Calculated properties

Al₂Bi₃FeO₉ [P4/mmm] by DFT-PBE → cell volume V 166.1 Å³, number of atoms in the cell 15
MnNi₄Pr [F4̄3m] by DFT (r2SCAN) → conventional cell volume (Z = 4) 343.9 Å³, volume per atom 14.33 Å³